Ti3Cu2 in I4/mmm by r²SCAN → mass density 6.04 g cm⁻³, energy above the convex hull of competing phases 36 meV per atom, cohesive energy (E_coh) 4.46 eV/atom, N(E_F) 0.74 per eV per atom
KAlSiO4 in I-4 by HSE → calculated widest DOS gap near the Fermi level E_F 6.402 eV, calculated highest occupied to lowest unoccupied eigenvalue gap 6.402 eV
KScMo2O8 in P-3m1 by r²SCAN → conduction-band effective mass parallel to the ab plane 1.0 m₀, electron effective mass m_e* along the c direction 5.7 m₀
hexagonal ZnWN₂ in P6₃mc by r2SCAN + spin-orbit coupling (remark: The undoped crystal's own electrons and holes change the coefficient by 10 μV/K or more up to 10¹⁹ per cm³ at 300 K, up to 10²⁰ at 600 K and up to 10²⁰ at 900 K, and the second set's often at heavier doping and lower temperature too. Those values, of which some even have their sign reversed, hang on the overlap, and on giving electrons and holes the same relaxation time. r2SCAN can close a real gap. HSE06 gives these bands a gap of 0.35 eV) → S_a (undoped, 300 K) -34 μV K⁻¹, S_a (undoped, 600 K) -43 μV K⁻¹, S_a (undoped, 900 K) -44 μV K⁻¹, Seebeck coefficient S_c of the undoped material at 300 K -93 μV K⁻¹, Seebeck coefficient S_c of the undoped material at 600 K -122 μV K⁻¹, Seebeck coefficient S_c of the undoped material at 900 K -122 μV K⁻¹
hexagonal MgInB₄ in P6/mmm by PET-MAD-S 1.6 (machine-learned potential) (remark: doubtful: it relaxed to a cell whose proportions differ from the given one's by over 8%) → bulk elastic modulus 147 GPa
orthorhombic Sc₅Pd₄Si₆ in Immm by r²SCAN → single-crystal elastic constant C44 81.5 GPa, single-crystal elastic constant C55 74.7 GPa, single-crystal elastic constant C66 80.2 GPa
trigonal BaPt₆B₄ in P3̄m1 by r²SCAN → total DOS at the Fermi energy calculated with SOC 0.31 per eV per atom
rhombohedral potassium nickel phosphate in R3̄ by r2SCAN+U → conduction-band density-of-states effective mass 28 m₀, N_c at 300 K 3.8e+21 cm^-3, energy offset of the next same-spin conduction band 0.00 eV, m_h* 4.5 m₀, valence-band density-of-states effective mass 8.8 m₀, effective valence band density of states (300 K) 6.5e+20 cm^-3